Calculated properties

| compound | symmetry | theory | result |
|---|---|---|---|
| orthorhombic Y2PtCu | Pmc21 | r²SCAN | energy above the ground-state hull 0.0 meV/atom; atomization energy per atom 5.29 eV/atom; density of states at the Fermi level 0.59 per eV per atom; bare electronic specific heat coefficient γ 5.60 mJ/(mol K²); density 8.29 g cm⁻³; E_form (SOC) -0.823 eV/atom |
| Na4AgPu3S8 | R-3m | r²SCAN | energy above the ground-state hull 21 meV/atom; atomization energy per atom 4.14 eV/atom; density of states at the Fermi level 0.49 per eV per atom; bare electronic specific heat coefficient γ 18.6 mJ/(mol K²); density 5.41 g cm⁻³; E_form (SOC) -1.611 eV/atom |
| orthorhombic Mg3RhIn2 | Cmmm | r²SCAN | energy above the ground-state hull 56 meV/atom; atomization energy per atom 2.84 eV/atom; density of states at the Fermi level 0.38 per eV per atom; bare electronic specific heat coefficient γ 5.34 mJ/(mol K²); density 5.72 g cm⁻³ |
| cubic SrCa2F | Fd-3m | r2SCAN+rVV10 | energy above the ground-state hull 85 meV/atom; atomization energy per atom 3.34 eV/atom; density of states at the Fermi level 0.41 per eV per atom; bare electronic specific heat coefficient γ 3.88 mJ/(mol K²); density 2.13 g cm⁻³ |
| hexagonal Ti3Pd2Sn3 | P-62m | r²SCAN | energy above the ground-state hull 110 meV/atom; atomization energy per atom 4.46 eV/atom; density of states at the Fermi level 0.51 per eV per atom; bare electronic specific heat coefficient γ 9.60 mJ/(mol K²); density 8.06 g cm⁻³; E_form (SOC) -0.457 eV/atom |
| orthorhombic HfZr2NiIr2Ga3 | Amm2 | r²SCAN | energy above the ground-state hull 1 meV/atom; atomization energy per atom 5.88 eV/atom; density of states at the Fermi level 0.36 per eV per atom; bare electronic specific heat coefficient γ 7.74 mJ/(mol K²); density 11.34 g cm⁻³; E_form (SOC) -0.864 eV/atom |
| monoclinic ZrCu3Ga | P21/m | r²SCAN | energy above the ground-state hull 97 meV/atom; atomization energy per atom 4.26 eV/atom; density of states at the Fermi level 0.48 per eV per atom; bare electronic specific heat coefficient γ 5.65 mJ/(mol K²); density 8.11 g cm⁻³ |
| tetragonal Ca2Ir3ZnGa4 | P-4m2 | r²SCAN | energy above the ground-state hull 46 meV/atom; atomization energy per atom 4.42 eV/atom; density of states at the Fermi level 0.46 per eV per atom; bare electronic specific heat coefficient γ 10.8 mJ/(mol K²); density 9.15 g cm⁻³; E_form (SOC) -0.568 eV/atom |
| rhombohedral Mg4Pd3Ag | R-3m | r²SCAN | energy above the ground-state hull 7 meV/atom; atomization energy per atom 3.34 eV/atom; density of states at the Fermi level 0.33 per eV per atom; bare electronic specific heat coefficient γ 6.24 mJ/(mol K²); density 6.69 g cm⁻³ |
| hexagonal NbNiCu | P-6m2 | r²SCAN | energy above the ground-state hull 50 meV/atom; atomization energy per atom 5.09 eV/atom; density of states at the Fermi level 0.76 per eV per atom; bare electronic specific heat coefficient γ 5.37 mJ/(mol K²); density 9.06 g cm⁻³ |
| tetragonal ZrTiPd2Cu2In2 | P-4m2 | r²SCAN | energy above the ground-state hull 11 meV/atom; atomization energy per atom 4.36 eV/atom; density of states at the Fermi level 0.42 per eV per atom; bare electronic specific heat coefficient γ 8.00 mJ/(mol K²); density 8.96 g cm⁻³ |
| hexagonal PtAlO2 | P63/mmc | r²SCAN | energy above the ground-state hull 0.0 meV/atom; atomization energy per atom 5.94 eV/atom; density of states at the Fermi level 0.12 per eV per atom; bare electronic specific heat coefficient γ 1.16 mJ/(mol K²); density 10.17 g cm⁻³; E_form (SOC) -2.195 eV/atom |
| orthorhombic TaRuRhPt | Pmmm | r²SCAN | energy above the ground-state hull 0.0 meV/atom; atomization energy per atom 6.96 eV/atom; density of states at the Fermi level 0.44 per eV per atom; bare electronic specific heat coefficient γ 4.12 mJ/(mol K²); density 16.34 g cm⁻³; E_form (SOC) -0.620 eV/atom |
| tetragonal CaSi3 | I4/mmm | r²SCAN | energy above the ground-state hull 163 meV/atom; atomization energy per atom 4.18 eV/atom; density of states at the Fermi level 0.28 per eV per atom; bare electronic specific heat coefficient γ 2.64 mJ/(mol K²); density 2.78 g cm⁻³ |
| tetragonal Ni5GaB | P4/mmm | r²SCAN | energy above the ground-state hull 69 meV/atom; atomization energy per atom 4.85 eV/atom; density of states at the Fermi level 0.67 per eV per atom; bare electronic specific heat coefficient γ 10.99 mJ/(mol K²); density 8.59 g cm⁻³ |
| CaLaCuAl7 | P4mm | r²SCAN | energy above the ground-state hull 3 meV/atom; atomization energy per atom 3.88 eV/atom; density of states at the Fermi level 0.25 per eV per atom; bare electronic specific heat coefficient γ 5.9 mJ/(mol K²); density 3.57 g cm⁻³ |
| orthorhombic HfZr3Ni2 | Fmm2 | r²SCAN | energy above the ground-state hull 11 meV/atom; atomization energy per atom 5.76 eV/atom; density of states at the Fermi level 0.85 per eV per atom; bare electronic specific heat coefficient γ 12.00 mJ/(mol K²); density 8.69 g cm⁻³; E_form (SOC) -0.311 eV/atom |
| orthorhombic Ba2MnSbSe5 | Cmc21 | r2SCAN+rVV10 | energy above the ground-state hull 52 meV/atom; atomization energy per atom 4.04 eV/atom; density of states at the Fermi level 0.41 per eV per atom; bare electronic specific heat coefficient γ 8.64 mJ/(mol K²); density 5.38 g cm⁻³; E_form (SOC) -1.348 eV/atom |
| tetragonal Fe3Rh4Sn | P4/mmm | r²SCAN | energy above the ground-state hull 34 meV/atom; atomization energy per atom 5.15 eV/atom; density of states at the Fermi level 0.35 per eV per atom; bare electronic specific heat coefficient γ 6.64 mJ/(mol K²); density 10.29 g cm⁻³; E_form (SOC) -0.272 eV/atom |
| NaTlUS3 | P21/m | r2SCAN+rVV10 | energy above the ground-state hull 41 meV/atom; atomization energy per atom 4.50 eV/atom; density of states at the Fermi level 0.33 per eV per atom; bare electronic specific heat coefficient γ 4.62 mJ/(mol K²); density 6.20 g cm⁻³; E_form (SOC) -1.363 eV/atom |
| orthorhombic YSc2RhPd2Sn3 | Amm2 | r²SCAN | energy above the ground-state hull 14 meV/atom; atomization energy per atom 4.88 eV/atom; density of states at the Fermi level 0.35 per eV per atom; bare electronic specific heat coefficient γ 7.38 mJ/(mol K²); density 7.88 g cm⁻³; E_form (SOC) -0.927 eV/atom |
| orthorhombic Rb2Zn5Sb4 | Cmcm | r2SCAN+rVV10 | energy above the ground-state hull 0.0 meV/atom; atomization energy per atom 2.24 eV/atom; density of states at the Fermi level 0.02 per eV per atom; bare electronic specific heat coefficient γ 0.6 mJ/(mol K²); density 5.68 g cm⁻³; E_form (SOC) -0.301 eV/atom |
| orthorhombic V12MnGe3 | Pmmm | r²SCAN | energy above the ground-state hull 10 meV/atom; atomization energy per atom 4.74 eV/atom; density of states at the Fermi level 0.82 per eV per atom; bare electronic specific heat coefficient γ 31.0 mJ/(mol K²); density 6.98 g cm⁻³ |
| orthorhombic HfFeGe | Pnma | r²SCAN | energy above the ground-state hull 0.0 meV/atom; atomization energy per atom 5.53 eV/atom; density of states at the Fermi level 0.27 per eV per atom; bare electronic specific heat coefficient γ 1.92 mJ/(mol K²); density 10.82 g cm⁻³; E_form (SOC) -0.558 eV/atom |
| Sc2O | P-3m1 | r²SCAN | energy above the ground-state hull 30 meV/atom; atomization energy per atom 5.75 eV/atom; density of states at the Fermi level 0.41 per eV per atom; bare electronic specific heat coefficient γ 2.88 mJ/(mol K²); density 3.81 g cm⁻³ |
| tetragonal Ti5Si2P | I4/mcm | r²SCAN | energy above the ground-state hull 49 meV/atom; atomization energy per atom 5.42 eV/atom; density of states at the Fermi level 0.77 per eV per atom; bare electronic specific heat coefficient γ 14.48 mJ/(mol K²); density 4.54 g cm⁻³ |
| triclinic Mn(O2)F4 | P-1 | r2SCAN+rVV10 | energy above the ground-state hull 77 meV/atom; atomization energy per atom 3.62 eV/atom; density of states at the Fermi level 0.32 per eV per atom; bare electronic specific heat coefficient γ 5.25 mJ/(mol K²); density 3.08 g cm⁻³ |
| triclinic Sn3Bi8 | P-1 | r2SCAN+rVV10 | energy above the ground-state hull 95 meV/atom; atomization energy per atom 2.70 eV/atom; density of states at the Fermi level 0.46 per eV per atom; bare electronic specific heat coefficient γ 11.9 mJ/(mol K²); density 9.68 g cm⁻³; E_form (SOC) 0.096 eV/atom |
| tetragonal PuIn | P4/mmm | r²SCAN | energy above the ground-state hull 5 meV/atom; atomization energy per atom 3.25 eV/atom; density of states at the Fermi level 1.23 per eV per atom; bare electronic specific heat coefficient γ 5.82 mJ/(mol K²); density 11.48 g cm⁻³; E_form (SOC) -0.407 eV/atom |
| tetragonal Ta2NbMo | P4/mmm | r²SCAN | energy above the ground-state hull 43 meV/atom; atomization energy per atom 7.07 eV/atom; density of states at the Fermi level 1.12 per eV per atom; bare electronic specific heat coefficient γ 10.52 mJ/(mol K²); density 13.22 g cm⁻³; E_form (SOC) -0.080 eV/atom |
| PtCuAuIn | I-4m2 | r²SCAN | energy above the ground-state hull 84 meV/atom; atomization energy per atom 4.11 eV/atom; density of states at the Fermi level 0.28 per eV per atom; bare electronic specific heat coefficient γ 2.64 mJ/(mol K²); density 14.75 g cm⁻³; E_form (SOC) -0.247 eV/atom |
| hexagonal PdTa3S6 | P63/mcm | r²SCAN | energy above the ground-state hull 15 meV/atom; atomization energy per atom 5.66 eV/atom; density of states at the Fermi level 0.60 per eV per atom; bare electronic specific heat coefficient γ 14.2 mJ/(mol K²); density 7.65 g cm⁻³; E_form (SOC) -1.088 eV/atom |